Simulation summary

Task: estimate the r2SCAN result for SrCu<sub>3</sub>Sb<sub>2</sub> in C2/m.
Answer: plasma frequency 3.18 eV, rms Fermi velocity 5.78 ×10⁵ m/s, resistivity times mean free path 29.8 ×10⁻¹⁶ Ω m², lowest plasma frequency 1.92 eV, highest plasma frequency 3.91 eV and resistivity times mean free path along best axis 20.0 ×10⁻¹⁶ Ω m²

Q: What does r2SCAN give for DySe2 in P4/nmm (remark: metallic, and in good metals electrons carry most of the heat)?
A: The bulk over shear modulus is 2.11, the longitudinal sound speed is 4.20 km/s, the transverse sound speed is 2.26 km/s, the mean sound speed is 2.53 km/s, the Debye temperature is 265 K and the minimum lattice thermal conductivity is 0.60 W/(m K).

Task: estimate the r2SCAN result for Sr<sub>2</sub>CuO<sub>2</sub>F<sub>2</sub> in I4/mmm.
Answer: energy above hull 22 meV/atom, cohesive energy 5.04 eV/atom and density 5.11 g/cm³

Q: What does r2SCAN+U give for the CuNiCr<sub>2</sub>O<sub>8</sub> (112) surface in C2/m (outermost layer O, subsurface 2 O)?
A: The outer atoms move out from slab middle (O) is 0.15 Å.

Task: estimate the r2SCAN result for Ni<sub>9</sub>AlSb<sub>2</sub> in P4/mmm.
Answer: interband ε2 (0.5 eV) 31, interband ε2 (0.75 eV) 56, interband ε2 (1 eV) 62, interband ε2 (1.25 eV) 54, interband ε2 (1.5 eV) 46 and interband ε2 (2 eV) 22

Task: estimate the MS2 result for α-CaH<sub>2</sub>.
Answer: formation energy -0.69 eV/atom
Measurements on CaH2 (Pnma) find a formation enthalpy of -186.2 kJ/mol, or -0.6433 eV/atom (298 K).

Q: What does PBEsol give for V<sub>3</sub>Al in Pm-3n ((001) biaxial strain, ε = +0.5%)?
A: The density of states within about 0.2 eV of the Fermi level is 1.734 states/eV per atom and the mean in-plane stress, positive in tension is -1.544 GPa.

Task: estimate the r2SCAN+U result for Ca<sub>2</sub>CrZrO<sub>6</sub> in P2<sub>1</sub>/c.
Answer: mean Bader basin volume (Ca) 11.5 Å³, mean Bader basin volume (Cr) 6.7 Å³, mean Bader basin volume (Zr) 9.8 Å³ and mean Bader basin volume (O) 12.9 Å³

Task: estimate the PBEsol result for tetragonal CaTiO3 in I4/mcm (+1.5% uniaxial strain along [110], other dimensions held).
Answer: lowest optical phonon at the zone centre (negative if imaginary) -131.4 cm⁻¹

Task: estimate the r2SCAN result for Ba3Ir2Ga in P21/c.
Answer: electrons per atom (filled shells, Ba 5p) 6.0, band centre from the Fermi level (filled shells, Ba 5p) -13.91 eV, electrons per atom (filled shells, Ir 5d) 8.4, band centre from the Fermi level (filled shells, Ir 5d) -2.21 eV, electrons per atom (filled shells, Ga 4s) 1.5 and band centre from the Fermi level (filled shells, Ga 4s) -6.29 eV

Task: estimate the r2SCAN result for SbAsS3 in Pnma.
Answer: r2SCAN gap without the coupling 1.52 eV
As measured, SbAsS3 (amorphous) has an optical gap of 1.93 eV (film, 298 K, indirect allowed Tauc fit, as-prepared, optical transmission).

Task: estimate the r2SCAN result for La<sub>6</sub>CO<sub>2</sub>N<sub>3</sub> in C2/m.
Answer: mean interband ε2 from 800 to 2500 nm 4.1

Task: estimate the r2SCAN result for CaRuIrP2 in P3221.
Answer: mean Bader basin volume (Ca) 13.4 Å³, mean Bader basin volume (Ru) 17.9 Å³, mean Bader basin volume (Ir) 22.9 Å³ and mean Bader basin volume (P) 16.9 Å³

Task: estimate the HSE06 result for C<sub>18</sub>H<sub>18</sub>CoN<sub>4</sub>O<sub>6</sub> in P-1.
Answer: electronic permittivity 2.80, refractive index 1.67, birefringence 0.262, reflectance below the gap 0.064 and electronic polarisability 39.2 Å³ per formula unit

Q: What does r2SCAN give for ordered Mg<sub>0.5</sub>Zn<sub>0.5</sub>Rh in Fm-3m?
A: The states at the Fermi level per eV per atom of its element (Rh 4d) is 0.66 and the states at the Fermi level per eV per atom of its element (Zn 3d) is 0.023.

Task: estimate the r2SCAN result for In<sub>2</sub>Ga<sub>2</sub>AlSb<sub>5</sub> in C222.
Answer: hole mass (harmonic mean over directions) 0.075 m_e and energy relative to the I-4m2 order -0.359 meV/atom

Q: What does HSE06 give for NbPtZn in Cmcm (remark: doubtful: it relaxed to a cell whose proportions differ from the given one's by over 8%)?
A: The formation energy is -0.52 eV/atom.

Q: What does r2SCAN give for MgZn<sub>3</sub>Cd<sub>6</sub>S<sub>2</sub>Te<sub>8</sub> in P1?
A: The volume is 30.7 Å³/atom.

Q: What does HSE06 with spin–orbit coupling give for the junction between CdS<sub>0.5</sub>Te<sub>0.5</sub> and InAs<sub>0.6875</sub>Sb<sub>0.3125</sub>, (110) orientation, at the in-plane lattice constant of CdS<sub>0.5</sub>Te<sub>0.5</sub> (remark: a layer has next to no gap; this method failed a lab check: barrier for electrons)?
A: The electron barrier from the first layer into the second is -0.541 eV.

Q: What does r2SCAN give for CaCuAg in P2<sub>1</sub>/c?
A: The states at the Fermi level per eV per atom of its element (Ca 3d) is 0.43, the states at the Fermi level per eV per atom of its element (Cu 3d) is 0.068 and the states at the Fermi level per eV per atom of its element (Ag 4d) is 0.033.

Task: estimate the r2SCAN result for RbC<sub>3</sub>O<sub>3</sub> in C2/m.
Answer: highest polar longitudinal frequency 1628 cm-1

Q: What does r2SCAN+rVV10 give for Y6NiSb2 in P-62m?
A: The field gradient Vzz (Ni) is 6.54 ×10²¹ V/m², the field gradient's asymmetry (Ni) is 0.00, the quadrupole coupling size (Ni) is 25.6 MHz, the highest NQR line (Ni) is 12.8 MHz, the field gradient Vzz (Sb) is -4.07 ×10²¹ V/m² and the field gradient's asymmetry (Sb) is 0.00.

Q: What does r2SCAN give for Sr2AuO2F in R-3m?
A: The mean Bader basin volume (Sr) is 17.9 Å³, the mean Bader basin volume (Au) is 31.1 Å³, the mean Bader basin volume (O) is 15.6 Å³ and the mean Bader basin volume (F) is 16.3 Å³.

Q: What does r2SCAN give for the Sc<sub>2</sub>Pd<sub>3</sub>Ga (0001) surface in P-3m1?
A: The surface energy is 1.27 J/m2.